First-principles data

Within r2SCAN+rVV10, Co6HfSi6TiZr [Fmm2] is found to have a unit-cell volume (60 atoms) of 773.8 Å³.

Within DFT (r2SCAN), BaCuP [P6_3/mmc] is found to have a volume of the unit cell of 140.0 Å³ and a number of atoms in the cell of 6.

Ta3TiW4 [Pmm2] was studied in DFT-PBEsol, where its unit-cell volume equals 133.4 Å³ and its number of formula units Z equals 1.

W was studied in LAK, where its unit cell volume (2 atoms) equals 32.97 Å³.

Cd6STe5 [P-4m2] was studied in PET-MAD-S 1.6 (machine-learned potential), where its unit-cell volume equals 400.7 Å³ and its number of atoms in the cell equals 12.

SiTc [P-6m2] was studied in DFT-PBEsol, where its volume of the unit cell equals 27.58 Å³, its number of formula units Z equals 1 and its volume per atom equals 13.79 Å³.

Within DFT (r2SCAN), Ni15Sc6Si7 [R-3m] is found to have a unit cell volume (hexagonal axes, 84 atoms) of 1105 Å³.

Within AM05, Ge4NdRh6 [P-6m2] is found to have a cell volume (Z = 1) of 168.1 Å³ and a volume per atom of 15.29 Å³.

Within r2SCAN+rVV10, AgCrSe2 [R3m] is found to have a unit cell volume (hexagonal axes) of 250.0 Å³ and a number of formula units Z of 3.

CdIrNiGa [F-43m] was studied in DFT-PBEsol, where its unit cell volume equals 227.9 Å³, its number of formula units Z equals 4 and its volume per atom equals 14.24 Å³.

S5Se3Sn3W [Cm] was studied in SevenNet-0 (machine-learned potential), where its volume of the conventional unit cell equals 601.4 Å³ and its number of formula units Z equals 2.

Within DFT (r2SCAN), AlB2-type MnB2 [P6/mmm] is found to have a unit cell volume of 23.67 Å³ and a number of formula units Z of 1.

Lu2Hf3 [Cmme] was studied in DFT (r2SCAN), where its cell volume V equals 509.2 Å³ and its number of atoms in the cell equals 20.

Within DFT (r2SCAN), Al3In4Sb7 [R3m] is found to have a conventional cell volume (hexagonal axes, Z = 3) of 1372 Å³ and a volume per atom of 32.66 Å³.

Rb2AgCoCl6 [P-3m1] was studied in DFT (r2SCAN), where its volume of the unit cell (10 atoms) equals 273.4 Å³.

Hf2TiRu3Fe3Sn3 [Imm2] was studied in DFT (r2SCAN), where its unit cell volume (Z = 2) equals 365.8 Å³.

Within r2SCANh, Ag15CuN32NbP15 [P1] is found to have a unit cell volume of 712.3 Å³ and a number of atoms in the cell of 64.

MoNbS3Se [P3m1] was studied in PBE+D3(BJ), where its unit cell volume equals 111.0 Å³ and its number of atoms in the cell equals 6.

Al5As2BiP2 [R3m] was studied in DFT-PBEsol, where its unit cell volume (hexagonal axes) equals 700.1 Å³, its number of atoms in the cell equals 30 and its volume per atom equals 23.34 Å³.

Within DFT (r2SCAN), spinel Al2HgS4 is found to have a unit cell volume (56 atoms) of 1096 Å³ and a volume per atom of 19.58 Å³.

C14H4S12 [P-1] was studied in r2SCAN+rVV10, where its volume of the conventional unit cell (Z = 1) equals 451.3 Å³ and its volume per atom equals 15.04 Å³.

AuCu3Sn4Sr2 [P-4m2] was studied in DFT (r2SCAN), where its unit cell volume (10 atoms) equals 228.0 Å³.

I6Li2Sn [R-3] was studied in DFT (LDA), where its cell volume V (hexagonal axes, Z = 3) equals 842.7 Å³.

HgPb3STe3 [Pmm2] was studied in DFT (LDA), where its unit-cell volume (8 atoms) equals 240.7 Å³ and its volume per atom equals 30.09 Å³.

Within r2SCAN+rVV10, cubic F2Sr is found to have a unit cell volume (Z = 4) of 191.5 Å³ and a volume per atom of 15.96 Å³.

NiSi3TaTi [Amm2] was studied in MACE-MPA-0 (machine-learned potential), where its unit-cell volume equals 171.3 Å³ and its number of formula units Z equals 2.

Within DFT (r2SCAN), GaLa3Ni3 [Cmcm] is found to have a unit cell volume of 593.3 Å³, a number of atoms in the cell of 28 and a volume per atom of 21.19 Å³.

Within MACE-MPA-0 (machine-learned potential), AgAuCs4Cu2 [Pmm2] is found to have a unit cell volume of 344.8 Å³, a number of formula units Z of 1 and a volume per atom of 43.10 Å³.

Cd3MgO4 [Pm] was studied in SevenNet-l3i5 (machine-learned potential), where its volume of the conventional unit cell equals 126.4 Å³ and its number of formula units Z equals 1.

Ti [Fm-3m] was studied in DFT (r2SCAN), where its unit cell volume equals 69.31 Å³, its number of atoms in the cell equals 4 and its volume per atom equals 17.33 Å³.

GeSb2Te4 [I-4m2] was studied in DFT-PBEsol, where its cell volume (Z = 2) equals 430.1 Å³ and its volume per atom equals 30.72 Å³.

Within hybrid DFT (HSE06), SeSnZn [P3m1] is found to have a volume of the conventional unit cell of 68.17 Å³ and a number of formula units Z of 1.